Calculated properties

- NiSi2(111) [Fm-3m]/LuN(100) [Fm-3m]: r2SCAN+rVV10 with HSE06 band edges (remark: this method failed a lab check: a barrier's change between two metals on one substrate) electron barrier -0.12 eV, hole barrier 1.18 eV
- YPt2 on SiGe(001): r2SCAN with HSE06 band edges (remark: this method failed its lab check) electron barrier 0.64 eV, hole barrier 0.39 eV
- YSi(111) [Cmcm]/SiGe(110) [F-43m]: r2SCAN+rVV10 with HSE06 band edges (remark: this method failed a lab check: a barrier's change between two metals on one substrate) electron barrier 0.90 eV, hole barrier 0.11 eV
- MnAl(001) [P4/mmm]/AcOBr(001) [P4/nmm]: r2SCAN+rVV10 with HSE06 band edges (remark: this method failed a lab check: a barrier's change between two metals on one substrate) electron barrier 1.16 eV, hole barrier 4.02 eV
- Fm-3m InTe(110) on P21/c Ba2TiO4(10-1): r2SCAN+rVV10 with HSE06 band edges (remark: this method failed a lab check: a barrier's change between two metals on one substrate) electron barrier 2.53 eV, hole barrier 3.24 eV
- Zr5Al3C(10-10) [P63/mcm]/SrTiO3(100) [Pm-3m]: r2SCAN+rVV10 with HSE06 band edges (remark: this method failed a lab check: a barrier's change between two metals on one substrate) electron barrier 0.148 eV, hole barrier 3.19 eV
- IrO2(110) contact to single-layer WSSe (Se side down): r2SCAN+rVV10 with HSE06 band edges (remark: this method failed a lab check: a barrier's change between two contacts, against spectra) electron barrier 1.865 eV, hole barrier 0.065 eV
- Ag(111) [Fm-3m]/Nd2O3(0001) [P-3m1]: r2SCAN+rVV10 with HSE06 band edges (remark: this method failed a lab check: a barrier's change between two metals on one substrate; 4f levels left out) electron barrier 2.09 eV, hole barrier 3.18 eV
- P63/m Ti3Se4(10-10) on Immm Sr2PdO3(001): r2SCAN+rVV10 with HSE06 band edges (remark: this method failed a lab check: a barrier's change between two metals on one substrate) electron barrier 0.44 eV, hole barrier 1.59 eV
- Pd(111) contact to single-layer GeSe: r2SCAN+rVV10 with HSE06 band edges (remark: the sheet didn't stay whole; this method failed a lab check: a barrier's change between two contacts, against spectra) electron barrier 0.877 eV, hole barrier 0.993 eV
- LuPd(100) [Pm-3m]/CaTa4O11(11-22) [P6322]: r2SCAN+rVV10 with HSE06 band edges (remark: this method failed a lab check: a barrier's change between two metals on one substrate) electron barrier 0.74 eV, hole barrier 4.22 eV
- interfacial B on Si lattice sites at the Ag(111)/Si(111) contact, impurity sheet density 1.95×10¹⁴ cm⁻²: HSE06 (remark: a nearly equal site gives another shift; an idealized interface; the same calculation in r2SCAN failed its lab check) electron barrier 0.81 eV, hole barrier 0.34 eV
- P63/mcm Hf5Si3(10-10) on Pbca PdS2(001): r2SCAN+rVV10 with HSE06 band edges (remark: this method failed a lab check: a barrier's change between two metals on one substrate) electron barrier 0.44 eV, hole barrier 0.47 eV
- VSb2 contact on ZnO(000-1): r2SCAN with HSE06 band edges (remark: this method failed its lab check) electron barrier -0.24 eV, hole barrier 2.74 eV
- V3Si contact on Si(001): r2SCAN with HSE06 band edges (remark: this method failed its lab check) electron barrier 0.45 eV, hole barrier 0.66 eV
- Pm-3m LaZn(110) on Ibam Ba2ZnBi2(011): r2SCAN+rVV10 with HSE06 band edges (remark: this method failed a lab check: a barrier's change between two metals on one substrate) electron barrier 0.0393 eV, hole barrier -0.00739 eV